Calculated properties

| formula | symmetry | system | functional | result |
|---|---|---|---|---|
| trigonal Cr6C2N | #162 | (10-10) slab, terminated by half a layer of Cr2N, with Cr2C beneath | DFT-r2SCAN | outer atoms move out from slab middle (Cr) -0.15 Å; outer atoms move out from slab middle (N) -0.02 Å |
| monoclinic C5H6O4Zn | #13 | - | r²SCAN+rVV10 | electron mass (along b) 1.4 m_e; electron mass (along c) 7.4 m_e; electron mass (normal to the bc plane) 36 m_e |